First-principles data

Ag on In's site in amorphous InGaZnO4 (mean over sites) was studied in hybrid DFT (HSE06) (remark: this method failed its lab check; a learned potential made the glass), where its effective correlation energy U_eff at q = -1 equals 0.50 eV.
Iron incorporated on the silicon site (FeSi) in non-crystalline O-Hf-Si (16.7 at.% Hf and 16.7 at.% Si, balance O) (mean over sites) was studied in hybrid DFT (HSE06) (remark: this method failed its lab check; a learned potential made the glass; only 2 of 6 sites gave a value), where its effective correlation energy U_eff at q = 0 equals 1.22 eV.